Pu-Mn-Al compound PuMnAl2 [Cmcm] by DFT-r2SCAN → degree of cancellation of the positive thermal expansivity contribution by negative-γ phonon modes at room temperature (r2SCAN meta-GGA) 0.00 %, fully quasi-harmonic mean linear thermal expansivity at room temperature computed with r2SCAN 21.8 ×10⁻⁶ K⁻¹